First-principles data

Calculations on Ba5IrSb2 (Pnma) with r2SCAN+rVV10 yield a principal EFG component V_zz at the Sb site of 5.64 ×10²¹ V/m², an electric field gradient asymmetry η at the antimony nucleus of 0.32, a Sb NQCC (absolute value) of 74.0 MHz and a highest Sb NQR frequency of 21.8 MHz.
With r2SCAN+rVV10, we obtain for C14H12N2O5 (P-1) a mean Bader charge on carbon atoms of 0.35 e, a mean Bader charge on hydrogen atoms of 0.23 e, a mean Bader charge on oxygen atoms of -1.15 e and a mean Bader charge on nitrogen atoms of -0.97 e.
Calculations on MnSiS4 (C2/m) with r2SCAN+rVV10 yield a density of states effective mass of holes of 1.1 m_e, an effective valence band density of states (300 K) of 2.8e+19 cm⁻³ and a splitting between the top valence band and the next same-spin band of 0.03 eV.
Calculations on tetragonal MgZn₂Zr (P4/mmm) with r2SCAN meta-GGA yield an Im ε_inter at ħω = 3 eV of 11 and an Im ε_inter at ħω = 5 eV of 9.0.
With r2SCAN with HSE06 band edges, we obtain for Ge on the P site (Ge_P) in chalcopyrite BeGeP₂ (in the growth that favours it most) a formation energy with the Fermi level at midgap of 1.13 eV.
With HSE06 + spin-orbit coupling, we obtain for holes in monoclinic YP₅ (yttrium pentaphosphide) (P2₁/m) a maximum S²σ/τ at 300 K for abs(S) ≥ 100 μV/K of 3.4 ×10¹⁰ W/(m K² s) and a maximum S²σ/τ at 600 K for abs(S) ≥ 100 μV/K of 14 ×10¹⁰ W/(m K² s).
Calculations on tetragonal HfMo₃Nb₂ (P4/mmm) with r2SCAN meta-GGA yield a ρλ product along the least favorable axis of 9.33 ×10⁻¹⁶ Ω m².
With optB88-vdW, we obtain for tetragonal barium tungsten oxide (-2% biaxial strain in the (001) plane) a strain energy of 5.169 meV per atom and a mean biaxial stress (tension positive) of -2.513 GPa.
With r2SCAN meta-GGA, we obtain for orthorhombic Mo₃O₁₆SbSn₃V (Cmm2) (remark: the magnetic order is undecided) a largest local moment of 1.50 μ_B, a μ_0M_s of 0.14 T, a Fermi-level spin polarization magnitude of 25 % and an energy of the lowest non-ferromagnetic order relative to the ferromagnetic state of -22 meV per magnetic atom.
With r2SCAN meta-GGA, we obtain for tetragonal AsCaNi (I4₁md) an Im ε_inter at ħω = 3 eV of 4.8 and an Im ε_inter at ħω = 5 eV of 5.6.
Calculations on electron transport in orthorhombic Cu₂HgS₂SnTe₂ (Fmm2) with HSE06 + spin-orbit coupling yield an absolute Seebeck coefficient S(T = 300 K) at doping level N = 1e+18 cm⁻³ of -287 μV/K, an absolute Seebeck coefficient S(T = 300 K) at doping level N = 1e+19 cm⁻³ of -126 μV/K and an absolute Seebeck coefficient S(T = 300 K) at doping level N = 1e+20 cm⁻³ of -43 μV/K.
Calculations on trigonal N₂Sr₂Y (P3̄m1) with r2SCAN meta-GGA yield a magnetic moment of 0.00 μ_B/atom.
Calculations on trigonal Au₃CsS₂ (P3̄m1) with r2SCAN and r2SCAN+rVV10 yield a static k value of 7.6.
Calculations on monoclinic FHoMoO₄ (P2₁/c) with r2SCAN meta-GGA yield a single-crystal elastic constant C11 of 155 GPa, a single-crystal elastic constant C12 of 69.7 GPa, a single-crystal elastic constant C13 of 65.3 GPa, a single-crystal elastic constant C22 of 151 GPa, a single-crystal elastic constant C23 of 62.1 GPa and a single-crystal elastic constant C33 of 164 GPa.
Calculations on the vacancy-F pair (V_N–F_O) in orthorhombic Si₂N₂O (disilicon dinitride oxide) (Cmc2₁) with r2SCAN meta-GGA (remark: F_O–v_N can rearrange into a lower defect) yield a metastable transition level ε(+/2+) measured from the VBM of 1.38 eV.
With r2SCAN+rVV10, we obtain for orthorhombic Ba₄OSSe₂ (Imma) a principal EFG component V_zz at the O site of -1.26 ×10²¹ V/m², an electric field gradient asymmetry η at the oxygen nucleus of 0.79, an O NQCC (absolute value) of 0.777 MHz, a highest O NQR frequency of 0.213 MHz, a principal EFG component V_zz at the S site of -0.96 ×10²¹ V/m² and an electric field gradient asymmetry η at the sulfur nucleus of 0.84.